First-principles data

1. C₂₆H₂₂MnN₁₂ (space group P1̄, triclinic): r2SCAN+rVV10 paramagnetic Curie temperature θ_p -0.58 K
2. RbGdMgTe₃ (space group Cmcm, orthorhombic): r2SCAN+rVV10 paramagnetic Curie temperature θ_p -8.1 K
3. CaMo₂O₄ (space group Fd3̄m, cubic): r2SCAN paramagnetic Curie temperature θ_p -631 K
4. KGd(BH₄)₄ (space group P2₁/c, monoclinic): r2SCAN paramagnetic Curie temperature θ_p 0.25 K